Experiment gives TiTe (NiAs type, P63/mmc, 4 atoms per cell) a cell volume V of 81.61 Å³.